DFT results

According to DFT-r2SCAN, Mg4ZrTaFe2Rh8 (space group I4/mmm) (remark: doubtful: it includes the strain energy of another functional's geometry) has an E_form of -0.6 eV per atom. At the r2SCAN+U level, Ca2CrRuO6 (space group P21/c) shows an E_form of -2.5 eV per atom. At the DFT-r2SCAN level, FeIr₅ (space group Cmmm) shows an E_form of -0.1 eV per atom. At the r2SCAN+U level, Sr₂La₂CuMnO₈ (space group P4/mmm) shows an E_form of -2.8 eV per atom. According to DFT-r2SCAN, TiV₃W₆Hg₂ (space group P4/nmm) has an E_form of -0.1 eV per atom. According to SCAN, magnesium gallium selenide (space group P4̄2m) (remark: doubtful: it includes the strain energy of another functional's geometry) has an E_form of -0.9 eV per atom. According to DFT-r2SCAN, GdAg₂O₄ (space group C2/c) has an E_form of -1.5 eV per atom. At the r2SCAN+U level, SnV₂(PO₄)₃ (space group C2) shows an E_form of -2.4 eV per atom. According to r2SCAN+rVV10, AgTeS₂Br (space group P2₁/m) has an E_form of -0.1 eV per atom. At the SevenNet-0 (machine-learned potential) level, TiAuIn₂ (space group P4/mmm) shows an E_form of -0.2 eV per atom. At the DFT-PBEsol level, YbAgGe (space group P6̄2m) shows an E_form of -0.6 eV per atom. At the DFT-HSE06 level, HfV2Al2In2 (space group Imm2) shows an E_form of -0.1 eV per atom.